Simulation summary

According to r2SCAN, Zr2Ag3 in P4/nmm, No. 129 has an unscreened Drude ħω_p of 2.93 eV, a minimum unscreened plasma energy over polarizations of 2.07 eV, a lowest plasmon excitation energy of 11.30 eV, a plasmonic quality factor −ε1/ε2 at 633 nm of 0.01, a fraction of incident sunlight absorbed by an opaque specimen of 45 % and a visible light transmittance of a 10 nm film of 23 %.
According to r2SCAN, La12Ru6In in Im-3, No. 204 has an unscreened Drude ħω_p of 2.09 eV, a lowest plasmon excitation energy of 10.90 eV, a plasmonic quality factor −ε1/ε2 at 633 nm of 0.20, a fraction of incident sunlight absorbed by an opaque specimen of 40 %, a visible light transmittance of a 10 nm film of 21 % and a ⟨ε2^inter⟩ (800–2500 nm) of 40.
At the r2SCAN level, Y3RuGa3Sn2 in P-62m shows an unscreened Drude ħω_p of 1.92 eV, a minimum unscreened plasma energy over polarizations of 1.60 eV, a lowest plasmon excitation energy of 14.16 eV, a fraction of incident sunlight absorbed by an opaque specimen of 48 %, a visible light transmittance of a 10 nm film of 21 % and a hyperbolic bandwidth of 0.00 eV.
At the r2SCAN level, Y3Mg3RhPt2 in P-62m, No. 189 shows an unscreened Drude ħω_p of 3.10 eV, a minimum unscreened plasma energy over polarizations of 2.65 eV, a lowest plasmon excitation energy of 11.65 eV, a plasmonic quality factor −ε1/ε2 at 633 nm of 0.48, a fraction of incident sunlight absorbed by an opaque specimen of 39 % and a visible light transmittance of a 10 nm film of 35 %.
According to r2SCAN, Mo12Ga2AlSi in Pmmm, No. 47 has an unscreened Drude ħω_p of 4.46 eV, a minimum unscreened plasma energy over polarizations of 4.12 eV, a lowest plasmon excitation energy of 21.86 eV, a fraction of incident sunlight absorbed by an opaque specimen of 38 %, a visible light transmittance of a 10 nm film of 13 % and a hyperbolic bandwidth of 0.00 eV.
At the r2SCAN level, TaNbMn in I4mm shows an unscreened Drude ħω_p of 5.37 eV, a minimum unscreened plasma energy over polarizations of 4.16 eV, a lowest plasmon excitation energy of 10.62 eV, a fraction of incident sunlight absorbed by an opaque specimen of 38 %, a visible light transmittance of a 10 nm film of 10 % and a hyperbolic bandwidth of 0.00 eV.
At the r2SCAN+rVV10 level, Sn4SbSe3 in I4/mmm, No. 139 shows an unscreened Drude ħω_p of 3.52 eV, a minimum unscreened plasma energy over polarizations of 2.64 eV, a lowest plasmon excitation energy of 15.43 eV, a plasmonic quality factor −ε1/ε2 at 633 nm of 0.02, a fraction of incident sunlight absorbed by an opaque specimen of 36 % and a visible light transmittance of a 10 nm film of 12 %.
According to r2SCAN, LaIrCuAl5 in Imm2, No. 44 has an unscreened Drude ħω_p of 4.48 eV, a minimum unscreened plasma energy over polarizations of 4.05 eV, a lowest plasmon excitation energy of 14.98 eV, a plasmonic quality factor −ε1/ε2 at 633 nm of 0.01, a fraction of incident sunlight absorbed by an opaque specimen of 40 % and a visible light transmittance of a 10 nm film of 19 %.
At the r2SCAN+rVV10 level, Au2SnBi in Pmmn, No. 59 shows an unscreened Drude ħω_p of 6.50 eV, a minimum unscreened plasma energy over polarizations of 6.33 eV, a lowest plasmon excitation energy of 11.40 eV, a plasmonic quality factor −ε1/ε2 at 633 nm of 1.0, a fraction of incident sunlight absorbed by an opaque specimen of 24 % and a visible light transmittance of a 10 nm film of 23 %.
At the r2SCAN level, NbV4Sn in F-43m shows an unscreened Drude ħω_p of 3.41 eV, a lowest plasmon excitation energy of 18.61 eV, a plasmonic quality factor −ε1/ε2 at 633 nm of 0.15, a fraction of incident sunlight absorbed by an opaque specimen of 37 %, a visible light transmittance of a 10 nm film of 17 % and a ⟨ε2^inter⟩ (800–2500 nm) of 55.
According to r2SCAN, Ni12CuB5 in Immm, No. 71 has an unscreened Drude ħω_p of 2.68 eV, a minimum unscreened plasma energy over polarizations of 2.32 eV, a lowest plasmon excitation energy of 17.06 eV, a plasmonic quality factor −ε1/ε2 at 633 nm of 0.41, a fraction of incident sunlight absorbed by an opaque specimen of 34 % and a visible light transmittance of a 10 nm film of 22 %.
According to r2SCAN, Ta3SiN4 in Pm-3m, No. 221 has an unscreened Drude ħω_p of 8.97 eV, a lowest plasmon excitation energy of 21.76 eV, a plasmonic quality factor −ε1/ε2 at 633 nm of 0.93, a fraction of incident sunlight absorbed by an opaque specimen of 22 %, a visible light transmittance of a 10 nm film of 24 % and a ⟨ε2^inter⟩ (800–2500 nm) of 25.